Calculated properties

formula & symmetry & functional & volume of the unit cell [Å³] & number of atoms in the cell \\
\hline
Y2SnAs & Cmcm & r²SCAN+rVV10 & 415.8 & 16 \\